First-principles data

Q: What does r2SCAN+rVV10 give for Y4GeTe3 (space group I4/mmm)?
A: The mean Bader basin volume (Y) is 17.0 Å³, the mean Bader basin volume (Ge) is 37.6 Å³ and the mean Bader basin volume (Te) is 40.0 Å³.

Task: estimate the r2SCAN+rVV10 result for Sc_Al[0] (next to 2 Al, 4 Fe and 6 Sc) in AlFeSc (space group Amm2, #38) (simulation box of 36 atoms).
Answer: density of states within about 0.4 eV of the Fermi level 0.671 states/eV per atom, spin polarisation near the Fermi level -27.85 %, net spin moment of the cell 19.45 μB and largest spin moment on one atom 2.532 μB

Q: What does r2SCAN with HSE06 band edges give for C_O in B2O5Pb2 (space group P1, #1) (1a position (0.9, 0.43, 0.41), optimal growth conditions for forming this defect) (remark: further charges may be stable)?
A: The formation energy with Fermi level in mid gap is 3.45 eV.

Task: estimate the r²SCAN result for AgCuLaY (space group P4mm, #99).
Answer: states at the Fermi level 0.72 per eV per atom

Task: estimate the r²SCAN result for Cs2HfO3 (space group Cmcm, #63).
Answer: formation energy -2.70 eV/atom

Q: What does r2SCAN with HSE06 band edges give for V_Zn in CdS2Zn (space group Pna21, #33)?
A: The zero phonon line (electron capture at charge -1) is 1.42 eV, the relaxation energy (electron capture at charge -1) is 0.44 eV, the mean phonon energy (electron capture at charge -1) is 21 meV, the lower bound on the Huang Rhys factor (electron capture at charge -1) is 20.6, the classical barrier to nonradiative capture (electron capture at charge -1) is 0.55 eV and the emission peak if radiative (electron capture at charge -1) is 0.98 eV.

Task: estimate the r2SCAN+rVV10 with HSE06 band edges result for the silicon carbide (110) [F-43m]/cubic YNiBi(110) heterojunction.
Answer: valence offset (film less substrate) -2.08 eV and conduction offset (film less substrate) -0.08 eV

Task: estimate the r²SCAN result for B4Fe9Ir3 (space group Pm, #6).
Answer: states at the Fermi level 0.50 per eV per atom

Q: What does r²SCAN give for AuRh4Y5 (space group P4/mmm, #123)?
A: The permittivity at 633 nm (ε1) is -6.6 and the permittivity at 633 nm (ε2) is 7.7.

Task: estimate the r²SCAN result for Ca2FeIr3Si4 (space group P-4m2).
Answer: mean Bader charge (Ca) 1.42 e, mean Bader charge (Fe) 0.07 e, mean Bader charge (Ir) -2.17 e and mean Bader charge (Si) 0.90 e

Q: What does HSE give for lithium titanium pyrophosphate (space group P21, #4)?
A: The electronic permittivity is 2.69, the refractive index is 1.64, the birefringence is 0.046, the reflectance below the gap is 0.059 and the electronic polarisability is 11.5 Å³ per formula unit.

Q: What does r2SCAN+rVV10 shifted to the HSE06 gap give for SnGe3Te4 (space group Pmn21)?
A: The calculated onset above band gap is 0.05 eV, the onset of direct absorption at 10 per μm is 1.01 eV, the direct absorption at 589 nm is 110 per μm and the efficiency of an ideal solar cell 0.5 μm thick by direct absorption is 23.8 %.

Q: What does r²SCAN give for Pt3Hf on amorphous Al2O3 (remark: a learned potential made the glass; this method failed a lab check: effective work function on HfO₂)?
A: The effective work function is 4.89 eV.

Task: estimate the r2SCAN+rVV10 result for tetragonal magnesium fluoride (101) on a grossite calcium dialuminate (100) substrate.
Answer: work of separation 0.94 J/m², shortest distance across 1.85 Å and interface dipole 1.44 eV

Task: estimate the r2SCAN+rVV10 with HSE06 band edges result for F-43m LiAlGe(110) on P-3m1 SrMg2Bi2(0001).
Answer: conduction offset (film less substrate) -0.38 eV

Task: estimate the vdW-DF3-opt2 result for MgY3N (space group Pm-3m).
Answer: density of states within about 0.4 eV of the Fermi level 0.899 states/eV per atom

Q: What does r2SCAN+rVV10 give for NaRbS2Zn (space group C2/c, #15)?
A: The quadrupole coupling size (Na) is 2.67 MHz, the highest NQR line (Na) is 1.34 MHz, the field gradient Vzz (Zn) is -2.60 ×10²¹ V/m², the field gradient's asymmetry (Zn) is 0.27, the quadrupole coupling size (Zn) is 7.67 MHz and the highest NQR line (Zn) is 2.27 MHz.

Task: estimate the r2SCAN with HSE06 band edges result for Ge on P's site in MgP2 (space group P43212) (site 8b at 0.2 0.72 0.44).
Answer: zero phonon line (hole capture at charge -1) 1.18 eV, relaxation energy (hole capture at charge -1) 0.22 eV, mean phonon energy (hole capture at charge -1) 31 meV, lower bound on the Huang Rhys factor (hole capture at charge -1) 7.2, classical barrier to nonradiative capture (hole capture at charge -1) 1.04 eV and emission peak if radiative (hole capture at charge -1) 0.96 eV

Task: estimate the r²SCAN result for N2Sc3 (space group R-3m, #166).
Answer: field gradient Vzz (N) 0.41 ×10²¹ V/m², field gradient's asymmetry (N) 0.00, quadrupole coupling size (N) 0.202 MHz and highest NQR line (N) 0.152 MHz

Q: What does r2SCAN+rVV10 give for CrB-type nickel monoboride (111) on a tetragonal Ga2AsP(100) [zincblende (110)] substrate (remark: this method failed a lab check: work of separation)?
A: The work of separation is 1.54 J/m².

Q: What does r²SCAN give for La3Pd8Au (space group R3m)?
A: The interband ε2 (3 eV) is 16 and the interband ε2 (5 eV) is 8.6.

Q: What does HSE give for CeO8Th3 (space group Pm-3m, #221)?
A: The calculated band gap is 3.46 eV.

Q: What does HSE give for Cs3BaNi2F9 (space group P-3m1)?
A: The calculated band gap is 6.40 eV.

Q: What does mBEEF give for V2CoNiSi2 (space group P-4m2) (-0.5% biaxial strain in the (001) plane) (remark: doubtful)?
A: The spin polarisation near the Fermi level is 87.98 %.

Q: What does r2SCAN+rVV10 shifted to the HSE06 gap give for CsScSe3Zn (space group Cmcm, #63)?
A: The calculated onset above band gap is 0.08 eV, the onset of direct absorption at 10 per μm is 3.21 eV, the direct absorption at 589 nm is 0.00 per μm and the efficiency of an ideal solar cell 0.5 μm thick by direct absorption is 8.8 %.

Task: estimate the r²SCAN result for Ir4V3W (space group Cmmm, #65).
Answer: magnetisation 0.073 T and spin polarisation at Fermi level 14 %

Q: What does r2SCAN+rVV10 give for sodium tetrafluoroantimonate (space group P21/c, #14)?
A: The mean Bader charge (Na) is 0.91 e, the mean Bader charge (Sb) is 2.22 e and the mean Bader charge (F) is -0.78 e.

Q: What does HSE give for La5O12V2 (space group C2, #5)?
A: The calculated least direct gap is 2.98 eV.

Task: estimate the r²SCAN result for GaOTi3 (space group Cmcm, #63).
Answer: mean Bader charge (Ti) 1.08 e, mean Bader charge (Ga) -1.74 e and mean Bader charge (O) -1.50 e

Q: What does r²SCAN give for InMg8Sn4 (space group Pm-3m, #221)?
A: The colour CIELAB (L*) is 80, the colour CIELAB (a*) is 3, the colour CIELAB (b*) is -8 and the colour CIELAB (C*) is 8.

Task: estimate the r2SCAN+U+rVV10 result for Cl6Cu2NaRb2 (space group C2/m, #12).
Answer: net magnetic moment 0.09 μB/atom

Q: What does r2SCAN+D4 give for AgAlSiS4 (space group I-4) (+0.5% biaxial strain in the (001) plane)?
A: The lowest optical phonon at the zone centre (negative if imaginary) is 65.26 cm⁻¹, the mean electronic relative permittivity is 4.995, the long-wavelength refractive index (mean over directions) is 2.235 and the birefringence (extraordinary less ordinary index) is -0.021.